First-principles data

Q: What does r²SCAN give for Ag2 Li1 Sn1 in P4_2/mmc, No. 131?
A: The unit cell volume is 293.4 Å³ and the number of formula units Z is 4.

Q: What does r2SCAN+U give for Sr2La6Cu7FeO20 in Pm?
A: The volume of the conventional unit cell is 451.8 Å³ and the number of atoms in the cell is 36.

Q: What does PET-OMat-S (machine-learned potential) give for C1 Ge2 Si4 Sn1 in Cm, No. 8?
A: The conventional cell volume is 312.6 Å³ and the number of formula units Z is 2.

Task: estimate the PBE result for Ti2 Zr1 in P6/mmm, No. 191.
Answer: unit cell volume (3 atoms) 58.53 Å³